Simulation summary

Task: estimate the r2SCAN result for GaP3O9 (space group P21/c).
Answer: vibrational entropy at 50 K 13 J/(mol K), vibrational entropy at 100 K 46 J/(mol K), vibrational entropy at 200 K 122 J/(mol K), vibrational entropy at 298 K 191 J/(mol K), vibrational entropy at 600 K 358 J/(mol K) and vibrational entropy at 1000 K 504 J/(mol K)

Task: estimate the r²SCAN+rVV10 result for PdSe4U (space group #10).
Answer: energy above hull (E_hull) 91 meV per atom, cohesive energy E_c 4.39 eV/atom, DOS at E_F 0.44 per eV per atom, bare Sommerfeld coefficient 6.18 mJ/(mol K²), density 7.46 g/cc and E_form (SOC) -0.858 eV/atom

Q: What does a learned potential, harmonic, on a structure that the potential relaxed and DFT didn't give for Ag2Ca (space group #74)?
A: The MLIP ratio of the top to the bottom of the first phonon gap (1 if gapless) is 1, the vibrational zero-point energy calculated with a machine learning force field is 21.1 meV per atom and the vibrational contribution to the entropy at T = 298 K (ML potential) is 129.3 J/(mol K).

Q: What does r2SCAN give for As2CaGa2 (space group #166)?
A: The lowest optical phonon frequency at Γ (imaginary shown as negative) is 75.09 cm-1, the mean coefficient of linear thermal expansion at room temperature is 10.69 ppm/°C, the basal-plane linear expansion coefficient α_⊥ at room temperature is 10.73 ppm/°C, the linear expansion coefficient α_∥c at room temperature is 10.61 ppm/°C, the thermodynamic Grüneisen parameter γ_th at room temperature is 1.169 and the heat capacity at room temperature under constant pressure is 119.20 J/(mol K).

Q: What does r2SCAN give for Ge3Ir2Tb3 (space group #63) (remark: 4f levels left out)?
A: The energy above hull (E_hull) is 3 meV per atom, the DOS at E_F is 0.39 per eV per atom, the bare Sommerfeld coefficient is 7.44 mJ/(mol K²), the density is 11.09 g/cc and the E_form (SOC) is -1.024 eV/atom.

Q: What does r2SCAN give for CuNi3Pd2 (space group #12)?
A: The energy above hull (E_hull) is 56 meV per atom, the cohesive energy E_c is 4.33 eV/atom, the DOS at E_F is 0.88 per eV per atom, the bare Sommerfeld coefficient is 12.42 mJ/(mol K²) and the density is 10.2 g/cc.

Q: What does PET-MAD, harmonic, at constant volume, on a structure that the potential relaxed and DFT didn't give for MgMoO6Pt (space group #141)?
A: The harmonic phonon heat capacity at 298 K calculated with a machine-learned potential is 165.6 J/(mol K).

Q: What does PBEsol+DMFT give for CaGe2Rh3 (space group #191) (-3% uniaxial strain along [0001])?
A: The Sommerfeld coefficient is 5.820 mJ/(mol K²).

Task: estimate the r2SCAN result for MgRhZn2 (space group P4/mmm).
Answer: energy above hull (E_hull) 55 meV per atom, cohesive energy E_c 2.89 eV/atom, DOS at E_F 0.45 per eV per atom, bare Sommerfeld coefficient 4.28 mJ/(mol K²) and density 7.47 g/cc

Q: What does r2SCAN give for AgIrMg4 (space group #12)?
A: The energy above hull (E_hull) is 52 meV per atom, the cohesive energy E_c is 3.06 eV/atom, the DOS at E_F is 0.29 per eV per atom, the bare Sommerfeld coefficient is 4.08 mJ/(mol K²), the density is 6.11 g/cc and the E_form (SOC) is -0.242 eV/atom.

Task: estimate the r2SCAN result for As3BaMn3 (space group #176).
Answer: energy above hull (E_hull) 108 meV per atom, cohesive energy E_c 3.63 eV/atom, DOS at E_F 0.18 per eV per atom, bare Sommerfeld coefficient 2.94 mJ/(mol K²) and density 5.65 g/cc

Q: What does r2SCAN give for BiO3Y (space group #15)?
A: The constant-volume heat capacity at 50 K is 25.5 J/(mol K), the constant-volume heat capacity at 100 K is 52.0 J/(mol K), the constant-volume heat capacity at 200 K is 87.0 J/(mol K), the constant-volume heat capacity at 298 K is 103.5 J/(mol K), the constant-volume heat capacity at 600 K is 118.5 J/(mol K) and the constant-volume heat capacity at 1000 K is 122.5 J/(mol K).

Q: What does r²SCAN+rVV10 give for AgNa3Se6U2 (space group #12)?
A: The cohesive energy E_c is 4.24 eV/atom, the DOS at E_F is 0.17 per eV per atom, the bare Sommerfeld coefficient is 4.8 mJ/(mol K²), the density is 6.21 g/cc and the E_form (SOC) is -1.345 eV/atom.

Task: estimate the PBEsol+DMFT result for InNbZr2 (space group #123).
Answer: Sommerfeld coefficient 9.800 mJ/(mol K²)

Q: What does r2SCAN give for Co2Al5?
A: The volumetric change from elements to compound is -6.42 %, the formation energy (E_form) is -281.61 kJ/mol, the decomposition energy (compound minus competing phases) is -30.73 kJ/mol, the Young's modulus (Y) is 231.600 GPa, the bulk elastic modulus is 138.5 GPa and the shear modulus of elasticity is 94.8 GPa.

Task: estimate the r2SCAN result for TiNbCr4 (space group F-43m).
Answer: energy above hull (E_hull) 92 meV per atom, cohesive energy E_c 4.09 eV/atom, DOS at E_F 0.55 per eV per atom, bare Sommerfeld coefficient 7.86 mJ/(mol K²) and density 7.15 g/cc

Task: estimate the r2SCAN result for Al3Fe2 (space group #139).
Answer: energy above hull (E_hull) 56 meV per atom, cohesive energy E_c 4.22 eV/atom, DOS at E_F 0.54 per eV per atom, bare Sommerfeld coefficient 6.40 mJ/(mol K²) and density 5.15 g/cc

Task: estimate the r2SCAN result for Al5CrSc (space group #123).
Answer: energy above hull (E_hull) 109 meV per atom, cohesive energy E_c 3.89 eV/atom, DOS at E_F 0.37 per eV per atom, bare Sommerfeld coefficient 6.16 mJ/(mol K²) and density 3.16 g/cc

Q: What does r²SCAN+rVV10 give for Rb2PtCl6 (space group Fm-3m)?
A: The vibrational entropy at 50 K is 59.4 J/(mol K), the vibrational entropy at 100 K is 142.2 J/(mol K), the vibrational entropy at 200 K is 263.7 J/(mol K), the vibrational entropy at 298 K is 344.7 J/(mol K), the vibrational entropy at 600 K is 496.8 J/(mol K) and the vibrational entropy at 1000 K is 610.2 J/(mol K).
In the lab, Rb2PtCl6 (Fm-3m) shows a standard entropy of 406 J/(mol K) (298 K).

Q: What does r²SCAN+rVV10 give for ordered Hg0.25Cd0.75Te (space group #121)?
A: The vibrational entropy at 50 K is 24.0 J/(mol K), the vibrational entropy at 100 K is 48.2 J/(mol K), the vibrational entropy at 200 K is 79.4 J/(mol K), the vibrational entropy at 298 K is 98.6 J/(mol K), the vibrational entropy at 600 K is 133.0 J/(mol K) and the vibrational entropy at 1000 K is 158.4 J/(mol K).

Task: estimate the PBEsol+DMFT result for Nb4ZrC4 (space group I4/m).
Answer: Sommerfeld coefficient 10.530 mJ/(mol K²)

Q: What does r2SCAN give for Y3Ni2Si4 (space group C2/m)?
A: The energy above hull (E_hull) is 6 meV per atom, the cohesive energy E_c is 5.37 eV/atom, the DOS at E_F is 0.43 per eV per atom, the bare Sommerfeld coefficient is 9.18 mJ/(mol K²) and the density is 4.98 g/cc.

Q: What does r2SCAN give for B4ScV (space group #191)?
A: The standard entropy at 298.15 K is 60.72 J/(mol K).

Q: What does r2SCAN give for S4SbY5 (space group #71)?
A: The energy above hull (E_hull) is 55 meV per atom, the cohesive energy E_c is 5.53 eV/atom, the DOS at E_F is 0.43 per eV per atom, the bare Sommerfeld coefficient is 10.2 mJ/(mol K²), the density is 5.04 g/cc and the E_form (SOC) is -2.036 eV/atom.